Q: What does r2SCAN+rVV10 give for Co2ZnGa4Ge (P2)?
A: The unit-cell volume is 239.8 Å³ and the number of formula units Z is 2.

Task: estimate the PBE+D3(BJ) result for TiSeTe (P6_3mc).
Answer: unit cell volume 142.5 Å³ and number of atoms in the cell 6

Q: What does r²SCAN give for L12 Fe3Ga?
A: The conventional cell volume is 48.27 Å³ and the number of formula units Z is 1.

Q: What does GGA-PBE give for RbSiBO4 (P6_3)?
A: The cell volume is 177.1 Å³ and the number of atoms in the cell is 14.

Task: estimate the GGA-PBE result for Ba2SnO4 (I4/mmm).
Answer: unit cell volume 239.8 Å³ and number of formula units Z 2

Q: What does r²SCAN give for WPdAu (Pnma)?
A: The cell volume (12 atoms) is 187.4 Å³ and the volume per atom is 15.62 Å³.

Task: estimate the DFT-LDA result for tetragonal FeTe (P4/nmm) (remark: doubtful).
Answer: unit cell volume 79.93 Å³, number of atoms in the cell 4 and volume per atom 19.98 Å³

Q: What does r²SCAN give for rock-salt ZnS (Fm-3m)?
A: The unit cell volume is 129.7 Å³ and the number of atoms in the cell is 8.

Task: estimate the PET-MAD-S 1.6 (machine-learned potential) result for Ga3AlAs4 (Amm2).
Answer: conventional cell volume 365.5 Å³ and number of atoms in the cell 16

Q: What does PET-OMAD-S (machine-learned potential) give for Pd2Si (P-62m)?
A: The volume of the conventional unit cell (Z = 3) is 124.8 Å³ and the volume per atom is 13.87 Å³.

Task: estimate the r²SCAN result for Mo2GeAs (P-6m2).
Answer: unit cell volume (4 atoms) 64.00 Å³

Task: estimate the r²SCAN result for Sm2MnFeO6 (P21/c).
Answer: volume of the unit cell (20 atoms) 233.0 Å³ and volume per atom 11.65 Å³